Compound & Symmetry & Method & Volume [Å³ per atom] \\
\hline
ordered Mg$_{0.25}$Hg$_{0.75}$Te & P$\bar{4}$3m & LDA & 33 \\
Sr$_2$ScZrO$_6$ & C2/m & r²SCAN & 14 \\
BaGa & Cmcm & r2SCAN+SOC & 35 \\
Ta3NbAs4S4 & Pm & r²SCAN & 18 \\